Computed values

* Li2PbGeBr6 (R3): r²SCAN+rVV10 ⟨q_Bader⟩(Li) 0.91 e, ⟨q_Bader⟩(Pb) 1.21 e, ⟨q_Bader⟩(Ge) 1.03 e, ⟨q_Bader⟩(Br) -0.68 e
* SrZrO3 (C2/m): r2SCAN ⟨q_Bader⟩(Sr) 1.60 e, ⟨q_Bader⟩(Zr) 2.62 e, ⟨q_Bader⟩(O) -1.41 e
* PrPt4In (F-43m): r2SCAN ⟨q_Bader⟩(Pr) 1.70 e, ⟨q_Bader⟩(Pt) -0.59 e, ⟨q_Bader⟩(In) 0.68 e
* PrRhSi2 (Cmcm): r2SCAN ⟨q_Bader⟩(Pr) 1.56 e, ⟨q_Bader⟩(Rh) -1.45 e, ⟨q_Bader⟩(Si) -0.05 e
* La2Ir3ZnSb4 (P-4m2): r2SCAN ⟨q_Bader⟩(La) 1.59 e, ⟨q_Bader⟩(Ir) -1.28 e, ⟨q_Bader⟩(Zn) 0.15 e, ⟨q_Bader⟩(Sb) 0.12 e
* Ba4SbI3 (P2/c): r²SCAN+rVV10 ⟨q_Bader⟩(Ba) 1.24 e, ⟨q_Bader⟩(Sb) -1.96 e, ⟨q_Bader⟩(I) -0.99 e
* RbKPdSe2 (Imm2): r²SCAN+rVV10 ⟨q_Bader⟩(Rb) 0.77 e, ⟨q_Bader⟩(K) 0.80 e, ⟨q_Bader⟩(Pd) 0.05 e, ⟨q_Bader⟩(Se) -0.80 e
* La2B3C2 (P2/m): r2SCAN ⟨q_Bader⟩(La) 1.54 e, ⟨q_Bader⟩(B) 0.75 e, ⟨q_Bader⟩(C) -2.66 e
* Ce6Mg23Sn (Fm-3m): r2SCAN ⟨q_Bader⟩(Ce) 1.04 e, ⟨q_Bader⟩(Mg) -0.19 e, ⟨q_Bader⟩(Sn) -1.78 e
* ZnGa3Al2 (P-1): r2SCAN ⟨q_Bader⟩(Zn) -0.04 e, ⟨q_Bader⟩(Ga) -0.57 e, ⟨q_Bader⟩(Al) 0.88 e
* La3Mg2Pd3 (P63/mcm): r2SCAN ⟨q_Bader⟩(La) 1.16 e, ⟨q_Bader⟩(Mg) 1.37 e, ⟨q_Bader⟩(Pd) -2.03 e
* AuSn3Te4 (R3m): r²SCAN+rVV10 ⟨q_Bader⟩(Au) -0.23 e, ⟨q_Bader⟩(Sn) 0.68 e, ⟨q_Bader⟩(Te) -0.45 e